tetragonal Nb2Ru3In (P4/mmm, tetragonal) by r2SCAN meta-GGA => net spin moment 0.00 Bohr magnetons per atom
tetragonal Y5Zn (P4/mmm, tetragonal) by r2SCAN meta-GGA => net spin moment 0.00 Bohr magnetons per atom